First-principles data

According to r2SCAN+U shifted to the HSE06 gap, MnSbF<sub>4</sub> (I4<sub>1</sub>/amd, no. 141) has a calculated optical absorption onset relative to E<sub>g</sub> of 0.00 eV, a direct-transition absorption onset at α = 10 × 10⁴ cm⁻¹ of 1.61 eV, a direct absorption coefficient at 589 nm of 15 per μm and a theoretical maximum power conversion efficiency of a 0.5 μm thick solar cell from direct absorption of 31.9 %.

According to r2SCAN+rVV10 shifted to the HSE06 gap, Rb2PdBr4Cl2 (I4/mmm) has a calculated optical absorption onset relative to E<sub>g</sub> of 0.82 eV, a direct-transition absorption onset at α = 10 × 10⁴ cm⁻¹ of 2.37 eV, a direct absorption coefficient at 589 nm of 3.0 per μm and a theoretical maximum power conversion efficiency of a 0.5 μm thick solar cell from direct absorption of 11.5 %.

At the r2SCAN shifted to the HSE06 gap level, Mg2CdAs2 (P3m1) shows a calculated optical absorption onset relative to E<sub>g</sub> of 0.15 eV, a direct-transition absorption onset at α = 10 × 10⁴ cm⁻¹ of 2.23 eV, a direct absorption coefficient at 589 nm of 5.3 per μm and a theoretical maximum power conversion efficiency of a 0.5 μm thick solar cell from direct absorption of 26.9 %.

According to r2SCAN+rVV10 shifted to the HSE06 gap, InLiNa<sub>2</sub>Sb<sub>2</sub> (Ibam, no. 72) has a calculated optical absorption onset relative to E<sub>g</sub> of 1.09 eV, a direct-transition absorption onset at α = 10 × 10⁴ cm⁻¹ of 1.84 eV, a direct absorption coefficient at 589 nm of 23 per μm and a theoretical maximum power conversion efficiency of a 0.5 μm thick solar cell from direct absorption of 5.2 %.

According to r2SCAN+rVV10 shifted to the HSE06 gap, thallous thiocarbonate (C2/c, no. 15) has a calculated optical absorption onset relative to E<sub>g</sub> of 0.28 eV, a direct-transition absorption onset at α = 10 × 10⁴ cm⁻¹ of 2.51 eV, a direct absorption coefficient at 589 nm of 0.00 per μm and a theoretical maximum power conversion efficiency of a 0.5 μm thick solar cell from direct absorption of 12.1 %.

According to r2SCAN+rVV10 shifted to the HSE06 gap, SnHgTl<sub>2</sub>Br<sub>4</sub> (C2/m, no. 12) has a calculated optical absorption onset relative to E<sub>g</sub> of 0.20 eV, a direct-transition absorption onset at α = 10 × 10⁴ cm⁻¹ of 3.29 eV, a direct absorption coefficient at 589 nm of 0.00 per μm and a theoretical maximum power conversion efficiency of a 0.5 μm thick solar cell from direct absorption of 15.1 %.

According to r2SCAN+rVV10 shifted to the HSE06 gap, AuCeBaSe<sub>2</sub>S (Cmcm, no. 63) has a calculated optical absorption onset relative to E<sub>g</sub> of 0.47 eV, a direct-transition absorption onset at α = 10 × 10⁴ cm⁻¹ of 3.94 eV, a direct absorption coefficient at 589 nm of 0.00 per μm and a theoretical maximum power conversion efficiency of a 0.5 μm thick solar cell from direct absorption of 6.7 %.

According to r2SCAN+rVV10 shifted to the HSE06 gap, C<sub>16</sub>H<sub>14</sub>O<sub>2</sub>S (P-1, no. 2) has a calculated optical absorption onset relative to E<sub>g</sub> of 0.29 eV, a direct-transition absorption onset at α = 10 × 10⁴ cm⁻¹ of 2.69 eV, a direct absorption coefficient at 589 nm of 0.00 per μm and a theoretical maximum power conversion efficiency of a 0.5 μm thick solar cell from direct absorption of 11.0 %.

According to r2SCAN+rVV10 shifted to the HSE06 gap, ThTlTe<sub>2</sub>Br (P2<sub>1</sub>/m, no. 11) has a calculated optical absorption onset relative to E<sub>g</sub> of 0.43 eV, a direct-transition absorption onset at α = 10 × 10⁴ cm⁻¹ of 2.71 eV, a direct absorption coefficient at 589 nm of 0.20 per μm and a theoretical maximum power conversion efficiency of a 0.5 μm thick solar cell from direct absorption of 13.4 %.

At the r2SCAN shifted to the HSE06 gap level, NaCuPaSe3 (Cmcm) shows a calculated optical absorption onset relative to E<sub>g</sub> of 0.22 eV, a direct-transition absorption onset at α = 10 × 10⁴ cm⁻¹ of 3.63 eV, a direct absorption coefficient at 589 nm of 0.00 per μm and a theoretical maximum power conversion efficiency of a 0.5 μm thick solar cell from direct absorption of 14.8 %.

At the r2SCAN shifted to the HSE06 gap level, OsAlCa<sub>2</sub>O<sub>6</sub> (P2<sub>1</sub>/c, no. 14) shows a calculated optical absorption onset relative to E<sub>g</sub> of 0.51 eV, a direct-transition absorption onset at α = 10 × 10⁴ cm⁻¹ of 2.82 eV, a direct absorption coefficient at 589 nm of 0.00 per μm and a theoretical maximum power conversion efficiency of a 0.5 μm thick solar cell from direct absorption of 8.2 %.

According to r2SCAN+rVV10 shifted to the HSE06 gap, MgCdSe2 (Pmc21) has a calculated optical absorption onset relative to E<sub>g</sub> of 0.05 eV, a direct-transition absorption onset at α = 10 × 10⁴ cm⁻¹ of 3.81 eV, a direct absorption coefficient at 589 nm of 0.00 per μm and a theoretical maximum power conversion efficiency of a 0.5 μm thick solar cell from direct absorption of 10.1 %.

According to r2SCAN shifted to the HSE06 gap, CuSr<sub>2</sub>O<sub>2</sub>F<sub>2</sub> (I4/mmm, no. 139) has a calculated optical absorption onset relative to E<sub>g</sub> of 1.02 eV, a direct-transition absorption onset at α = 10 × 10⁴ cm⁻¹ of 3.25 eV, a direct absorption coefficient at 589 nm of 0.00 per μm and a theoretical maximum power conversion efficiency of a 0.5 μm thick solar cell from direct absorption of 1.6 %.

According to r2SCAN+rVV10 shifted to the HSE06 gap, Cs2RbTaTe4 (I-42m) has a calculated optical absorption onset relative to E<sub>g</sub> of 0.02 eV, a direct-transition absorption onset at α = 10 × 10⁴ cm⁻¹ of 2.56 eV, a direct absorption coefficient at 589 nm of 0.00 per μm and a theoretical maximum power conversion efficiency of a 0.5 μm thick solar cell from direct absorption of 19.6 %.

According to r2SCAN+rVV10 shifted to the HSE06 gap, GdKTe<sub>4</sub> (P4/nbm, no. 125) has a calculated optical absorption onset relative to E<sub>g</sub> of 0.97 eV, a direct-transition absorption onset at α = 10 × 10⁴ cm⁻¹ of 1.87 eV, a direct absorption coefficient at 589 nm of 19 per μm and a theoretical maximum power conversion efficiency of a 0.5 μm thick solar cell from direct absorption of 11.1 %.

At the r2SCAN+rVV10 shifted to the HSE06 gap level, ordered Hg<sub>0.5</sub>Cd<sub>0.5</sub>Te (Pnma, no. 62) shows a calculated optical absorption onset relative to E<sub>g</sub> of 0.06 eV, a direct-transition absorption onset at α = 10 × 10⁴ cm⁻¹ of 2.09 eV, a direct absorption coefficient at 589 nm of 10 per μm and a theoretical maximum power conversion efficiency of a 0.5 μm thick solar cell from direct absorption of 30.3 %.